Computed values

crystal & symmetry & system & theory & result \\
\hline
BaSr3Si2 & No. 26 & temperature: 300 K & DFT-r2SCAN & a-axis phonon thermal conductivity κph 1.1 W m-1 K-1; b-direction phonon thermal conductivity kph 1.1 W m-1 K-1; κ_lat (c axis) 1.0 W m-1 K-1 \\
GaAlP2 & I-42d & interstitial Al & r2SCAN with HSE06 band edges & E(1+/0) - E_VBM 2.24 eV; E_CBM - E(1+/0) 0.05 eV \\